DFT results

CsMn2P2 (I4/mmm, #139) was studied in LDA, where its unit cell volume equals 198.4 Å³, its number of atoms in the cell equals 10 and its volume per atom equals 19.84 Å³.